DFT results

Q: What does r²SCAN+rVV10 give for PaYNa2Te4 (P2/m, #10)?
A: The energy above the convex hull is 23 meV per atom, the atomisation energy per atom is 4.24 eV atom⁻¹, the electronic DOS g(E_F) is 0.25 per eV per atom, the bare electronic specific heat coefficient γ is 4.72 mJ/(mol K²), the ρ is 5.80 g/cc and the formation energy with SOC is -1.295 eV atom⁻¹.

Task: estimate the r2SCAN result for Hf3Pt2Si3 (Cmcm).
Answer: energy above the convex hull 34 meV per atom, atomisation energy per atom 6.61 eV atom⁻¹, electronic DOS g(E_F) 0.34 per eV per atom, bare electronic specific heat coefficient γ 6.48 mJ/(mol K²), ρ 12.77 g/cc and formation energy with SOC -1.045 eV atom⁻¹